Formula; Symmetry; Method; Result
GaZn3Cu12; P4/mmm; r2SCAN; "interband ε2 (0.5 eV) 64; interband ε2 (0.75 eV) 19; interband ε2 (1 eV) 7.9; interband ε2 (1.25 eV) 4.2; interband ε2 (1.5 eV) 2.7; interband ε2 (2 eV) 3.6"
AgAuSn2; R3m; r2SCAN; "interband ε2 (0.5 eV) 59; interband ε2 (0.75 eV) 46; interband ε2 (1 eV) 62; interband ε2 (1.25 eV) 48; interband ε2 (1.5 eV) 36; interband ε2 (2 eV) 14"
Ga5PtPdSr; Imm2; r2SCAN; "interband ε2 (3 eV) 9.1; interband ε2 (5 eV) 6.9"
La3Al4Ge2; C2/m; r2SCAN; "interband ε2 (3 eV) 16; interband ε2 (5 eV) 8.5"
Ga2ZnCu4Sc; R-3m; r2SCAN; "interband ε2 (3 eV) 15; interband ε2 (5 eV) 6.0"
RuMgLa; C2/m; r2SCAN; "interband ε2 (3 eV) 15; interband ε2 (5 eV) 5.9"
Ir5Ga3; Cmmm; r2SCAN; "interband ε2 (0.5 eV) 115; interband ε2 (0.75 eV) 55; interband ε2 (1 eV) 39; interband ε2 (1.25 eV) 37; interband ε2 (1.5 eV) 25; interband ε2 (2 eV) 20"
RhNiCo6; P-6m2; r2SCAN; "interband ε2 (0.5 eV) 58; interband ε2 (0.75 eV) 33; interband ε2 (1 eV) 30; interband ε2 (1.25 eV) 41; interband ε2 (1.5 eV) 50; interband ε2 (2 eV) 37"
PtAl; C2/m; r2SCAN; "interband ε2 (0.5 eV) 21; interband ε2 (0.75 eV) 20; interband ε2 (1 eV) 15; interband ε2 (1.25 eV) 13; interband ε2 (1.5 eV) 16; interband ε2 (2 eV) 16"
Au2BaSi2; I4/mmm; r2SCAN; "interband ε2 (0.5 eV) 29; interband ε2 (0.75 eV) 19; interband ε2 (1 eV) 14; interband ε2 (1.25 eV) 10; interband ε2 (1.5 eV) 12; interband ε2 (2 eV) 13"
AlRu4Sc3; Pmmm; r2SCAN; "interband ε2 (3 eV) 14; interband ε2 (5 eV) 13"
GaCaSb; Cmcm; r2SCAN+rVV10; "interband ε2 (0.5 eV) 5.4; interband ε2 (0.75 eV) 3.4; interband ε2 (1 eV) 3.5; interband ε2 (1.25 eV) 3.9; interband ε2 (1.5 eV) 4.5; interband ε2 (2 eV) 7.8"
ordered Hf0.5Ti0.5Pd; P4/mmm; r2SCAN; "interband ε2 (3 eV) 8.8; interband ε2 (5 eV) 12"
Au4PdNb5; P4/mmm; r2SCAN; "interband ε2 (0.5 eV) 74; interband ε2 (0.75 eV) 50; interband ε2 (1 eV) 37; interband ε2 (1.25 eV) 27; interband ε2 (1.5 eV) 24; interband ε2 (2 eV) 17"
Au2Hf; I4/mmm; r2SCAN; "interband ε2 (3 eV) 15; interband ε2 (5 eV) 11"
LaCu2Ga5; Immm; r2SCAN; "interband ε2 (3 eV) 17; interband ε2 (5 eV) 7.3"
Mg8Pt2Cu; C2/m; r2SCAN; "interband ε2 (0.5 eV) 87; interband ε2 (0.75 eV) 55; interband ε2 (1 eV) 40; interband ε2 (1.25 eV) 29; interband ε2 (1.5 eV) 21; interband ε2 (2 eV) 13"
LaCuZn3; P63/mmc; r2SCAN; "interband ε2 (3 eV) 8.5; interband ε2 (5 eV) 6.9"
Bi2Te; I41/amd; r2SCAN+rVV10; "interband ε2 (0.5 eV) 103; interband ε2 (0.75 eV) 44; interband ε2 (1 eV) 27; interband ε2 (1.25 eV) 23; interband ε2 (1.5 eV) 26; interband ε2 (2 eV) 20"
Pt6FeLi; Fm-3m; r2SCAN; "interband ε2 (0.5 eV) 57; interband ε2 (0.75 eV) 51; interband ε2 (1 eV) 58; interband ε2 (1.25 eV) 49; interband ε2 (1.5 eV) 50; interband ε2 (2 eV) 28"
CuCa2Ba; Cmcm; r2SCAN; "interband ε2 (0.5 eV) 74; interband ε2 (0.75 eV) 41; interband ε2 (1 eV) 28; interband ε2 (1.25 eV) 21; interband ε2 (1.5 eV) 15; interband ε2 (2 eV) 7.3"
ZnPt2Pd4; C2/m; r2SCAN; "interband ε2 (3 eV) 11; interband ε2 (5 eV) 4.7"
Ba2Sr2Zn3Si5; P-6m2; r2SCAN; "interband ε2 (3 eV) 11; interband ε2 (5 eV) 7.5"
Cu3Ni2Ti3; P-62m; r2SCAN; "interband ε2 (0.5 eV) 58; interband ε2 (0.75 eV) 49; interband ε2 (1 eV) 52; interband ε2 (1.25 eV) 32; interband ε2 (1.5 eV) 31; interband ε2 (2 eV) 22"